PBEsol gives tetragonal B1 Ca1 Os1 (P4/nmm) an electron-phonon-coupling-weighted log-average phonon energy of 16.7 meV, a λ<sub>L</sub> (clean limit) of 60 nm, an intrinsic coherence length ξ<sub>0</sub> of 1071 nm and a λ × mean-squared phonon energy of 333 meV². PBEsol gives cubic Ge1 Pt1 Sr1 (P2<sub>1</sub>3) an electron-phonon-coupling-weighted log-average phonon energy of 10.0 meV and a λ × mean-squared phonon energy of 39 meV².